Calculated properties

Crystal & Symmetry & Case & Method & ΔE$_{f}$ [eV/atom] & expt. \\
\hline
La4Zn2Ga & R-3m & - & DFT-HSE06 & -0.30 & - \\
monoclinic Pb$_{3}$Sn$_{2}$Se$_{2}$Te$_{3}$ & #12 & - & SevenNet-0 (machine-learned potential) & -0.44 & - \\
NaTl-type LiAl & - & on the r2SCAN structure & RPA & -0.22 & formation enthalpy = -13 kcal/mol, or -0.282 eV/atom (298 K) \\
triclinic Pb$_{3}$HgTe$_{4}$ & #1 & - & DFT-PBEsol & -0.27 & - \\